DFT results

SevenNet-l3i5 (machine-learned potential) predicts that monoclinic Mo9W2 [C2/m, #12] has a unit cell volume of 351.5 Å³ and a number of formula units Z of 2.
GFN1-xTB (tight binding) gives trigonal Sn3Ge4Si5 [P3m1, #156] a unit cell volume (Z = 1) of 303.9 Å³ and a volume per atom of 25.32 Å³.
MACE-MPA-0 (machine-learned potential) gives trigonal BaGeOsO6 [P312, #149] a unit cell volume (Z = 1) of 136.5 Å³.
hybrid DFT (HSE06) gives nordenskiöldine (CaSnB2O6) a unit cell volume (hexagonal axes) of 331.2 Å³ and a number of formula units Z of 3.
MACE-MPA-0 (machine-learned potential) gives AgAuIn4 [P-6m2] a unit cell volume of 143.2 Å³ and a number of atoms in the cell of 6.
r2SCAN+rVV10 predicts that orthorhombic CuGe3N4 [Aea2, #41] has a unit cell volume (64 atoms) of 755.8 Å³ and a volume per atom of 11.81 Å³.
r2SCAN+rVV10 gives CsCl-type CoSi [Pm-3m] a unit cell volume (2 atoms) of 20.97 Å³.
DFT (PBEsol) predicts that cubic Ni6Sc2B [Fm-3m, #225] has a unit cell volume of 418.3 Å³ and a number of atoms in the cell of 36.